Calculated properties

SrEuZnTe$_3$ (Cmcm) | r2SCAN+rVV10 | net magnetization 0.42 T